Simulation summary

With PBEsol+DMFT, we obtain for trigonal C4 Mo1 Sn1 W2 [P3m1] an electronic specific-heat coefficient γ of 6.296 mJ/(mol K²).
Calculations on Nb2AuB2 [Cmmm] with PBEsol+DMFT yield an electronic specific-heat coefficient γ of 4.930 mJ/(mol K²).
Calculations on rhombohedral Co3 Cu1 [R3̄m] with PBEsol+DMFT yield an electronic specific-heat coefficient γ of 47.72 mJ/(mol K²).
Calculations on orthorhombic C5 Ti1 W4 [Amm2] with PBEsol+DMFT yield an electronic specific-heat coefficient γ of 15.72 mJ/(mol K²).
With PBEsol+DMFT, we obtain for TiCr2VC2 [P63/mmc] an electronic specific-heat coefficient γ of 17.502 mJ/(mol K²).
Calculations on tetragonal Si1 Ta1 V1 [P4/nmm] with PBEsol+DMFT yield an electronic specific-heat coefficient γ of 4.071 mJ/(mol K²).
With PBEsol+DMFT, we obtain for tetragonal Ga1 La2 Ni1 [P4/mmm] an electronic specific-heat coefficient γ of 7.956 mJ/(mol K²).
Calculations on NbAuLi [Cmme] (at 9 GPa) with PBEsol+DMFT yield an electronic specific-heat coefficient γ of 4.134 mJ/(mol K²).